## amorphous indium-germanium-selenium (19 at.% In, 47 at.% Ge and 34 at.% Se)
r2SCAN+rVV10 results
remark: a learned potential made the glass
vibrational entropy at room temperature: 4.81 k_B per atom
zero-point vibrational energy (ZPVE): 26.3 meV/atom

## a-Ta-Al-Zr-O (cation ratio Ta:Al:Zr = 65:27:8)
r2SCAN+rVV10 results
remark: a learned potential made the glass
vibrational entropy at room temperature: 2.27 k_B per atom
zero-point vibrational energy (ZPVE): 76.0 meV/atom